Calculated properties

[optB88-vdW] F6 Sr1 V1 (R-3m), (10-10)-layered antiferromagnetic order (remark: doubtful: it includes the strain energy of another functional's geometry): energy relative to the ferromagnetically initialized configuration = -0.85 meV per V atom